- hexagonal hafnium diboride: r2SCAN+D4 unit cell volume (3 atoms) 29.40 Å³
- Ac$_{4}$K$_{3}$CsCl$_{16}$ (R$\bar{3}$m): PET-MAD-S 1.6 (machine-learned potential) conventional cell volume (hexagonal axes) 2297 Å³, number of formula units Z 3, volume per atom 31.90 Å³
- InTi$_{6}$Sb (Pm$\bar{3}$): r2SCAN volume of the conventional unit cell (8 atoms) 146.0 Å³
- Ti4CoSi (I422): MACE-MPA-0 (machine-learned potential) unit cell volume (12 atoms) 179.4 Å³
- zirconium oxysulfide (P6$_{3}$mc): r2SCAN+D3(BJ) unit-cell volume (Z = 2) 95.55 Å³
- ScTeBr (P2$_{1}$/m): r2SCAN+D4 unit cell volume 373.3 Å³, number of formula units Z 4
- Ru$_{4}$Nb$_{5}$Hf$_{3}$ (I4/mmm): PBEsol unit cell volume (Z = 2) 405.1 Å³, volume per atom 16.88 Å³
- IrCo3 (R-3m): PBE conventional cell volume (hexagonal axes, 12 atoms) 145.9 Å³
- Co$_{5}$Mg$_{4}$Si$_{3}$ (Amm2): r2SCAN conventional cell volume 317.8 Å³, number of atoms in the cell 24
- Hg$_{2}$ZnTe$_{3}$ (Cmc2$_{1}$): r2SCAN unit cell volume 792.1 Å³, number of formula units Z 4, volume per atom 33.01 Å³
- Cu$_{5}$Li$_{4}$ (I4/mmm): MACE-MPA-0 (machine-learned potential) conventional cell volume (18 atoms) 231.7 Å³, volume per atom 12.87 Å³
- Ti$_{5}$In$_{2}$O$_{12}$ (C2/m): r2SCAN cell volume 961.4 Å³, number of formula units Z 4
- Rb2NiNp3O12 (C2/m): r2SCAN+U cell volume 615.2 Å³, number of formula units Z 2
- WTi$_{5}$ (Amm2): PET-OMat-S (machine-learned potential) conventional cell volume 203.6 Å³, number of atoms in the cell 12, volume per atom 16.97 Å³
- V6CuCo (Pm-3): SevenNet-l3i5 (machine-learned potential) unit cell volume 101.7 Å³, number of formula units Z 1
- W$_{2}$CuHoO$_{8}$ (P2/c): r2SCAN cell volume V (Z = 2) 289.9 Å³